First-principles data

monoclinic zirconium(IV) oxide, Ge_{i} diffusion, charge state +4; DFT-r2SCAN (remark: this method missed its lab check); Em in the (1 0 0) plane 2.63 eV
MgHfO3 (R3c), Mg migration by the vacancy mechanism, charge: 2, path: the easiest; r2SCAN on a learned potential's paths; migration energy barrier 2.92 eV